Al2SiC3 (P63mc) by PBE → total spin moment 0.00 μB/formula unit
Rb2NaCrCl6 (Fm-3m) by r2SCAN+U+rVV10 → magnetic moment 0.00 μB per formula unit
CoFePtNi (P4mm) by rSCAN (remark: another spin order may be lower) → magnetic moment 6.22 μB/formula unit
Ti2Ir6B (Fm-3m) by PBE → magnetic moment per formula unit 0.00 μB
K2Cd2MnS4 (C2/c) by r2SCAN → magnetic moment per formula unit 0.00 μB
MnAuSb (P4/nmm) by r2SCAN+rVV10 (remark: not the ground state) → net moment m per formula unit 4.43 Bohr magnetons
CoCu (P3m1) by PBE → total magnetic moment per formula unit 1.63 μB
Hf2IrRhCo2Ga2 (P-4m2) by r2SCAN (remark: another spin order may be lower) → magnetic moment 2.02 μB per formula unit
K2CuNiF6 (P4/mmm) by r2SCAN+U → total moment μ_tot 1.0 μB per formula unit
OsIr3Pt4Si4 (P-43m) by OFR2 → magnetic moment 0.00 μB per formula unit
Lu2HfRe5Al (C2/c) by r2SCAN → net moment 0.00 μB/formula unit
BaIr3Zn2 (P6/mmm) by r2SCAN → total magnetic moment per formula unit 0.77 μB
Gd3Ga5O12 (Ia-3d) by AM05 (remark: in its own antiferromagnetic order) → total magnetic moment 0.00 μB/formula unit
Na2TiTeSe2 (C2/m) by r2SCAN+rVV10 → net magnetic moment 0.00 μB/formula unit
C14H24Cu2O22 (P-1) by r2SCAN+rVV10 → total spin moment 1.00 μB/formula unit
NiFe4Ti3O12 (P1) by r2SCAN+U → net moment 10.0 μB/formula unit
Mg2NbNiB4 (R-3m) by r2SCAN → net magnetic moment 0.00 μB/formula unit
Ag3Pd5Ni2 (Pm) by HSE06 (remark: another spin order may be lower) → net moment per formula unit 2.88 μB
Cd2GaSi2As5 (C2) by r2SCAN → total spin moment 0.00 μB/formula unit
ThSbTe (P4/nmm) by r2SCAN+rVV10 → magnetic moment 0.00 μB/formula unit
Cr3Nb5Se20 (Pm) by r2SCAN+rVV10 (remark: the magnetic order is undecided) → magnetic moment per formula unit 8.87 μB
Ca2Ir (Fm-3m) by r2SCAN → net magnetic moment 0.00 μB/formula unit
Lu15W8TcO48 (P1) by r2SCAN (remark: the magnetic order is undecided) → magnetic moment per formula unit 2.00 μB
silver copper sulfide (Cmcm) by r2SCAN → magnetic moment 0.00 μB per formula unit
Mg4Se3S (P-43m) by r2SCAN → total spin moment per formula unit 0.00 μB
BaGe2H (P3m1) by r2SCAN+rVV10 → magnetic moment 0.00 μB per formula unit
Sr5CaNb36O96 (C2) by r2SCAN → total magnetic moment 0.00 μB per formula unit
Cs2NaMnF6 (C2/m) by PBE+U → net moment per formula unit 4.0 μB
NaBa2(O2)3 (P42/mnm) by r2SCAN (remark: the magnetic order is undecided) → net moment per formula unit 1.00 μB
AuSe3 (P-1) by r2SCAN+rVV10 → net moment 0.00 μB/formula unit
HfNbC2 (P63/mmc) by r2SCAN → total spin moment per formula unit 0.00 μB
ZrSnSe4 (Imm2) by HSE06 → magnetic moment 0.00 μB per formula unit